First-principles data

| Crystal | Space group | System | Theory | Result |
|---|---|---|---|---|
| BaAgScSe3 (barium silver scandium selenide) | P2_1/m | antisite barium on the scandium sublattice, optimal growth conditions for forming the defect | r²SCAN+rVV10 with HSE06 band edges | formation energy ΔE_f with the Fermi level at the center of the bandgap 1.28 eV |
| ordered Mg0.75Zn0.25Pd3 | P4/mmm | - | DFT-r2SCAN | 4d-projected local density of states at the Fermi level per eV per palladium atom 1.05; 3d-projected local density of states at the Fermi level per eV per zinc atom 0.012 |